{"compound": "CdSe–AlSb heterointerface on GaSb(110)", "method": "HSE06 with spin–orbit coupling", "valence-band edge of the first layer above that of the second layer [eV]": -1.24, "computed band gap E_g of the first layer [eV]": 1.39, "computed band gap E_g of the second layer [eV]": 1.43}
{"compound": "Sr2AgO2Br(11-20) slab", "space_group": "R-3m, no. 166", "system": "6.0-Å-thick slab", "method": "r²SCAN+D3(BJ)", "surface energy γ [J m⁻²]": 0.81}
{"compound": "Tb2SiO4Se", "space_group": "Pbcm, no. 57", "method": "a fit to the RPA's screening (on r²SCAN's bands)", "inverse screening length [Å⁻¹]": 1.37}
{"compound": "Co2Pt3", "space_group": "I4/mmm", "method": "PBEsol+DMFT", "largest persistent d-electron local moment in the paramagnet [μ_B]": 1.305, "largest equal-time local magnetic moment of any d shell [μ_B]": 1.803, "effective mass enhancement": 2.640}